A vacant S site (VS) in paracostibite cobalt antimony sulfide was studied in r2SCAN with HSE06 band edges (remark: further charges may be stable), where its acceptor ionization energy (1-/0) equals 0.60 eV and its (1-/0) level's depth below the conduction band minimum equals 0.40 eV.
Within r2SCAN with HSE06 band edges, N on O's site in Cu2O3 (Fdd2) (site 16b at 0.02 0.33 0.12) is found to have a (0/1+) level relative to the valence band maximum of 0.91 eV and a donor ionization energy (0/1+) of 0.63 eV.
Within hybrid DFT (HSE06), Be at the B position (BeB) in BFMg2O3 (Pnma) is found to have an acceptor ionization energy (1-/0) of 1.74 eV and a (1-/0) level's depth below the conduction band minimum of 4.80 eV.
Mg at the Cu position (MgCu) in sulvanite-type copper tantalum telluride was studied in r2SCAN+rVV10 with HSE06 band edges (remark: further charges may be stable), where its (0/1+) level relative to the valence band maximum equals 1.21 eV and its donor ionization energy (0/1+) equals 0.51 eV.